## Fe2Ni (No. 164)
PW91 results
unit cell volume (3 atoms): 34.64 Å³